We ran r2SCAN+rVV10 on Ba3Ir2H12 (P-3m1) and found that its density is 5.94 g/cm³, its energy above competing phases is -65 meV/atom and its cohesive energy is 3.61 eV/atom.
We ran r2SCAN+U on MnTcO3 (R32) and found that its density is 5.93 g/cm³.
In the lab, Tm2O3 (cubic, Ia-3) shows a density of 8.77 g/cm³. When Tm2O3 (thulia) (C2/m) is calculated with DFT-HSE06, the density is 9.91 g/cm³ and the energy above competing phases is 51 meV/atom.
We ran DFT-r2SCAN on La2MgSi3O10 (P-1) and found that its density is 4.89 g/cm³, its energy above competing phases is 84 meV/atom and its cohesive energy is 6.52 eV/atom.
When Rb3Fe4F13 (I4/mmm) is calculated with DFT-r2SCAN, the density is 4.33 g/cm³, the cohesive energy is 4.27 eV/atom and the states at Fermi level is 0.42 per eV per atom.
We ran DFT-HSE06 on LiCaBi (F-43m) and found that its density is 4.51 g/cm³.
We ran DFT-r2SCAN on AgCrZrSe4 (Imma) and found that its density is 5.66 g/cm³, its energy above competing phases is 14 meV/atom and its cohesive energy is 4.16 eV/atom.
We ran DFT-r2SCAN on Zr2TiNi9 (R-3m) and found that its density is 8.51 g/cm³, its energy above competing phases is 18 meV/atom, its cohesive energy is 5.26 eV/atom and its states at Fermi level is 0.32 per eV per atom.
When CaIr3B2 (P6/mmm) is calculated with DFT-PBE, the density is 13.11 g/cm³, the energy above competing phases is 11 meV/atom, the cohesive energy is 6.64 eV/atom and the states at Fermi level is 0.17 per eV per atom.
We ran DFT-PBE on cubic perovskite lanthanum titanium trioxide (no spin) and found that its density is 6.31 g/cm³, its cohesive energy is 6.95 eV/atom and its states at Fermi level is 0.43 per eV per atom.
When Hg2AuNbF6 (P312) is calculated with vdW-DF3-opt2, the density is 8.40 g/cm³, the energy above competing phases is 37 meV/atom and the states at Fermi level is 0.08 per eV per atom.
When Li4TlI5 (I4/m) is calculated with r2SCAN+rVV10, the density is 4.72 g/cm³, the energy above competing phases is 51 meV/atom and the cohesive energy is 2.80 eV/atom.
We ran r2SCAN+rVV10 on Sr2PI (R-3m) and found that its density is 4.05 g/cm³, its energy above competing phases is -75 meV/atom and its cohesive energy is 3.90 eV/atom.
We ran DFT-r2SCAN on double perovskite Ba2ZnOsO6 and found that its density is 7.85 g/cm³, its energy above competing phases is -15 meV/atom, its cohesive energy is 5.22 eV/atom and its states at Fermi level is 0.54 per eV per atom.
We ran DFT-r2SCAN on Th4AlP3 (Pm-3m) and found that its density is 8.27 g/cm³, its cohesive energy is 5.98 eV/atom and its states at Fermi level is 0.573 per eV per atom.
We ran r2SCAN+rVV10 on KPbCl3 (Pnma) and found that its density is 4.19 g/cm³, its energy above competing phases is 13 meV/atom and its cohesive energy is 3.39 eV/atom.
Measurements on Pr4O4Se3 (phase not stated) find a density of 6.48 g/cm³ (X-ray density). When Pr4O4Se3 (Amm2) is calculated with DFT-PBE, the density is 6.24 g/cm³ and the energy above competing phases is -21 meV/atom.
When YPd2Be2 (I4/mmm) is calculated with DFT-r2SCAN, the density is 7.04 g/cm³, the cohesive energy is 4.58 eV/atom and the states at Fermi level is 0.464 per eV per atom.
When Th3Al6H (P3m1) is calculated with DFT-r2SCAN, the density is 6.81 g/cm³, the cohesive energy is 4.63 eV/atom and the states at Fermi level is 0.475 per eV per atom.
We ran DFT-r2SCAN on Eu4IrPt3 (Pmm2) and found that its density is 12.03 g/cm³, its energy above competing phases is 78 meV/atom, its cohesive energy is 4.96 eV/atom and its states at Fermi level is 1.47 per eV per atom.
We ran r2SCAN+rVV10 on AgOsBr6 (R-3) and found that its density is 6.05 g/cm³, its energy above competing phases is -1 meV/atom and its cohesive energy is 2.85 eV/atom.
We ran DFT-r2SCAN on NaIn(SeO3)2 (Pnma) and found that its density is 4.47 g/cm³, its energy above competing phases is -37 meV/atom and its cohesive energy is 3.90 eV/atom.
We ran r2SCAN+rVV10 on Ta2BSe2 (P-3m1) and found that its density is 9.84 g/cm³, its cohesive energy is 6.59 eV/atom and its states at Fermi level is 0.304 per eV per atom.
We ran r2SCAN+rVV10 on LiSi2P5 (C2/m) and found that its density is 2.28 g/cm³, its energy above competing phases is 46 meV/atom and its cohesive energy is 3.88 eV/atom.